## monoclinic Ag2Zn2ThSiO4(AsO4)2 (C2/c, #15)
r²SCAN results
volume of the unit cell (Z = 4): 1042 Å³
volume per atom: 13.02 Å³

## BaCdGa4O8 (Imm2)
r²SCAN results
volume of the conventional unit cell: 383.0 Å³
number of atoms in the cell: 28
volume per atom: 13.68 Å³

## rock-salt HfC (Fm-3m)
LDA results
volume of the conventional unit cell: 96.03 Å³
number of formula units Z: 4

## LiScZrO4 (P4322)
r²SCAN results
unit cell volume (28 atoms): 343.8 Å³